Calculated properties

Se in C2/m | r2SCAN+rVV10 | volume of the unit cell 135.3 Å³ | number of atoms in the cell 6 | volume per atom 22.55 Å³
Al2Si2O7 in C2/c | HSE06 hybrid DFT | volume of the conventional unit cell 464.2 Å³ | number of atoms in the cell 44
RbK3C4O4 in Amm2 | SevenNet-0 (machine-learned potential) | volume of the unit cell (24 atoms) 489.5 Å³
Fe2GeO5 in P-1 | r2SCAN+U | volume of the unit cell (Z = 2) 193.4 Å³ | volume per atom 12.09 Å³
Na3GdBr3Cl3 in R3 | r2SCAN+rVV10 | volume of the conventional unit cell (hexagonal axes) 833.1 Å³ | number of atoms in the cell 30
pyrite copper disulfide | r2SCAN meta-GGA | unit cell volume 193.5 Å³ | number of atoms in the cell 12 | volume per atom 16.13 Å³
KScO2 in P4/nmm | LAK | cell volume V 135.2 Å³ | number of formula units Z 2
AuSn in I4/mmm | r2SCAN meta-GGA | unit cell volume (4 atoms) 92.19 Å³
potassium graphite in P6/mmm | DFT (PBEsol) | unit cell volume 111.7 Å³ | number of formula units Z 1 | volume per atom 12.41 Å³
Pt4Al3Ge in R3 | r2SCAN meta-GGA | unit cell volume (hexagonal axes, 24 atoms) 354.7 Å³
BeMn3S4 in Cm | r2SCAN meta-GGA | unit cell volume (16 atoms) 311.6 Å³
BaCaPd4As4 in I4/mmm | PET-OMAD-S (machine-learned potential) | unit cell volume (20 atoms) 394.9 Å³
In2NSb in P3m1 | GAM | volume of the unit cell (Z = 3) 300.6 Å³
ZrW2HfC4 in C2/m | r2SCAN meta-GGA | unit-cell volume 182.1 Å³ | number of formula units Z 2 | volume per atom 11.38 Å³
BSc2N3 in P3m1 | DFT (PBEsol) | volume of the conventional unit cell 69.06 Å³ | number of atoms in the cell 6
Y3Ag2Al in P-3m1 | DFT (PBEsol) | conventional cell volume (Z = 1) 138.3 Å³
W18CS35 in P3m1 | vdW-DF3-opt2 | volume of the unit cell 962.8 Å³ | number of formula units Z 1 | volume per atom 17.83 Å³
Mg6AlSn in Amm2 | r2SCAN+SOC | volume of the conventional unit cell 346.6 Å³ | number of formula units Z 2
Zn2SSe in P3m1 | DFT-LDA | unit-cell volume (12 atoms) 242.9 Å³ | volume per atom 20.24 Å³
AgPt5 in C2/m | DFT (PBEsol) | cell volume (12 atoms) 182.6 Å³
TiSnO4 in Cmmm | SevenNet-0+D3(BJ) (machine-learned potential) | cell volume (Z = 2) 137.5 Å³
Mn4Fe2Sb3 in P-4m2 | r2SCAN meta-GGA | cell volume 321.5 Å³ | number of atoms in the cell 18 | volume per atom 17.86 Å³
V12Pt3Si in Pmmm | r2SCAN meta-GGA | unit cell volume 215.5 Å³ | number of formula units Z 1
LaYIn2Sc4Te4 in I4mm | DFT-LDA | unit cell volume 612.5 Å³ | number of formula units Z 2 | volume per atom 25.52 Å³